First-principles data

| formula | space group | method | result |
|---|---|---|---|
| In₄Al₂Sb₃As₃ | Pmm2 | DFT (PBEsol) | unit cell volume (Z = 1) 353.3 Å³ |
| Sn₃SeS₅ | R3 | PET-OMAD-S+D3(BJ) (machine-learned potential) | volume of the unit cell (hexagonal axes) 580.1 Å³; number of formula units Z 3; volume per atom 21.49 Å³ |